Calculated properties

We ran r2SCAN + spin-orbit coupling on Ca1 Hf1 O6 Sn1 Sr1 (F4̄3m) and found that its ΔSO is 0.018 eV, its valence-band spin splitting is 0.00 meV and its spin splitting ΔCB is 0.00 meV.
We ran r2SCAN+U on Ac1 Ni1 O6 Re1 (P312) and found that its formation energy relative to the convex hull is 40 meV per atom, its calculated density is 7.56 g/cc and its ΔEf with SOC is -2.305 eV/atom.
When H at an interstitial site in alpha-SrSiO₃ (at the defect's most favorable μ limit) is calculated with r2SCAN with HSE06 band edges, the defect formation enthalpy with the Fermi energy at midgap is 1.14 eV.
We ran r²SCAN on a random substitutional alloy of Y₀.₉₃₃Ru₀.₀₆₇N (Fm3̄m) and found that its heat of formation is -1.8 eV/atom.
We ran r²SCAN on Ba4MnZn3Ge4 (I-42m) and found that its cell volume per atom is 27 Å^3/atom.
We ran r2SCAN+U on Mo1 O2 Te1 (P1̄) and found that its C24 is 9.7 GPa, its C25 is -15.9 GPa, its C26 is -31.6 GPa, its C34 is 38.0 GPa, its C35 is -22.1 GPa and its C36 is -1.5 GPa.
When Bi1 Ca1 (P6₃/mmc) ((0001) plane strained biaxially by +1.6%) is calculated with r²SCAN (remark: doubtful), the E_strained − E_unstrained is 4.708 meV per atom.
We ran r²SCAN on F8 Ga1 Na1 Sn2 (P1̄) and found that its formation energy relative to the convex hull is 48 meV per atom, its crystal binding energy relative to isolated atoms is 4.10 eV/atom, its calculated density is 4.37 g/cc and its ΔEf with SOC is -2.640 eV/atom.
We ran r²SCAN on Cr2NiIr9 (P4/mmm) and found that its heat of formation is -0.1 eV/atom.
We ran r²SCAN on Au1 Ga2 Ti2 (P4/mbm) and found that its C11 is 259 GPa, its C12 is 92.3 GPa, its C13 is 88.2 GPa, its C33 is 181 GPa, its C44 is 101 GPa and its C66 is 91.8 GPa.
When Al3 Cs2 F12 Tl1 (R3̄m) is calculated with r²SCAN, the effective mass of electrons in the (001) plane is 1.7 m_e and the electron effective mass along the c axis is 2.6 m_e.
When Te3 Ti2 (010) (C2/m) (d_slab = 3.7 Å) is calculated with PBEsol, the surface electron affinity is 4.6 eV.
We ran SevenNet-0 (machine-learned potential) on Al4 Co2 Cu1 (R3̄m) and found that its softest optical mode frequency at q = 0 (negative if unstable) is 106.4 cm^-1.
When Ge2 O8 Pa1 Sm1 (I4̄m2) is calculated with r²SCAN (remark: 4f levels left out), the formation energy relative to the convex hull is 30 meV per atom and the calculated density is 6.70 g/cc.
We ran r²SCAN on Au2 Cu1 Mn1 (P4/mmm) and found that its plasma frequency ωp is 7.55 eV, its r.m.s. Fermi speed is 10.5 ×10⁵ m/s, its electrical resistivity times electron MFP is 9.53 ×10⁻¹⁶ Ω m², its smallest principal plasma frequency is 7.42 eV, its maximum plasma energy ħω_p is 7.80 eV and its ρ × λ (best axis) is 8.98 ×10⁻¹⁶ Ω m².
We ran r²SCAN on Cu4 Mg1 Sc5 (P4/mmm) and found that its nearest-neighbour Sc–Cu distance is 2.76 Å and its Mg–Mg nearest-neighbor distance is 3.24 Å.
When Ce3 Rb4 Sc1 Te8 (R3̄m) is calculated with r2SCAN+rVV10, the nearest-neighbour Sc–Te distance is 3.02 Å, the nearest-neighbour Ce–Te distance is 3.19 Å and the nearest-neighbour Rb–Te distance is 3.59 Å.
When C2 Ta1 Y2 (C2/c) is calculated with r²SCAN, the C11 is 288 GPa, the C12 is 58.9 GPa, the C13 is 69.4 GPa, the C22 is 194 GPa, the C23 is 57.2 GPa and the C33 is 284 GPa.
We ran r2SCAN + spin-orbit coupling on electron carriers in O6 Pt1 Sr2 Te1 (C2/m) and found that its peak relaxation-time-normalized power factor at 300 K is 14 ×10¹⁰ W/(m K² s), its peak relaxation-time-normalized power factor at 600 K is 33 ×10¹⁰ W/(m K² s) and its peak relaxation-time-normalized power factor at 900 K is 47 ×10¹⁰ W/(m K² s).
We ran r²SCAN on Al7 Ga6 Y4 (Im3̄m) and found that its average Bader charge of Y is 1.48 e, its average Bader charge of Ga is -1.40 e and its average Bader charge of Al is 0.36 e.
We ran r2SCAN with HSE06 band edges on a substitutional Er impurity at the Ba site in Al1 Ba1 Nb1 O5 (C2/c) (remark: further charges may be stable) and found that its luminescence band width at 300 K for capture of a hole by the defect with charge 0 is 0.62 eV.
We ran r²SCAN on Hf1 Pt1 Rh1 Zn1 (F4̄3m) and found that its unscreened free-carrier plasma energy ħω_p is 5.69 eV, its lowest bulk plasmon energy is 14.97 eV, its plasmonic quality factor −ε1/ε2 at 633 nm is 0.22, its fraction of incident sunlight absorbed by an opaque specimen is 44 %, its visible light transmission (VLT) through a 10 nm film is 45 % and its interband ε2 averaged over 800–2500 nm is 20.
We ran r2SCAN with HSE06 band edges on a substitutional F impurity at the O site in titanite (CaTiSiO₅) (C2/c) (Wyckoff position 4e at (0, 0.07, 0.25)) (remark: further charges may be stable; Its formation energy is below zero at every Fermi level, so either the crystal takes up this defect in bulk, or a competing phase that would limit it isn't listed) and found that its ZPL for capture of a valence-band hole (initial charge state 0) is 3.88 eV, its reorganization energy for hole capture by the q = 0 defect is 1.02 eV, its average phonon energy ⟨ħω⟩ for hole trapping at a defect of charge 0 is 91 meV, its lower limit of the Huang-Rhys parameter for hole capture at q = 0 is 11.1, its classical hole capture barrier from the configuration coordinate diagram (initial charge 0) is 2.01 eV and its PL band maximum ħω_max for radiative capture of a VBM hole in charge state 0 is 2.86 eV.
When K5TcO4Cl2 (Amm2) is calculated with r²SCAN, the formation energy relative to the convex hull is 35 meV per atom, the crystal binding energy relative to isolated atoms is 3.90 eV/atom and the calculated density is 2.60 g/cc.
We ran r²SCAN on Ir2 Ta1 (Cmmm) and found that its nearest-neighbour Ta–Ir distance is 2.70 Å.
We ran PBEsol on ordered Cd₀.₅Zn₀.₅Te (Pmc2₁) (shear strain of +3% between the [100] and [001] directions) (remark: without LO-TO splitting) and found that its highest optical phonon frequency at Γ is 179 cm^-1.
When Mg(ClO4)2·2H2O (C2/m) is calculated with r2SCAN+rVV10, the average Bader charge of Mg is 1.79 e, the average Bader charge of H is 0.64 e, the average Bader charge of Cl is 3.41 e and the average Bader charge of O is -1.12 e.
When C₆H₁₅Cl₃N₃P₃ (P1̄) is calculated with r2SCAN+rVV10 shifted to the HSE06 gap, the refractive index in the long-wavelength limit is 1.79, the optical dielectric constant is 3.19, the optical constant n at 589 nm is 1.83, the long-wavelength birefringence is 0.129, the double refraction for 589 nm light is 0.159 and the constringence is 25.
When the (100) surface of Ca3Zn (Cmcm) (ending in Ca3Zn over Ca3Zn) is calculated with r²SCAN, the scalar surface stress ½ Tr f (positive if tensile) is 0.6 N/m.
When a neutral Sb vacancy (next to 3 Al and 1 Ga) in Ga3AlAs3Sb (R3m) (48-atom cell, from the pure elements) is calculated with GAM (remark: doubtful: it includes the strain energy of another functional's geometry), the E_form is 1.5 eV.
We ran HSE06+BSE on Ca2Zr3O8 (C2/m) and found that its binding energy of the lowest zero-momentum exciton is 0.793 eV, its optical gap (lowest bright exciton) is 4.831 eV and its BSE refractive index at 589 nm is 2.050.
When Mg2TaN3 (Cmc21) is calculated with r²SCAN, the magnitude of e²qQ/h at the Ta site is 1041 MHz and the highest Ta NQR frequency is 202 MHz.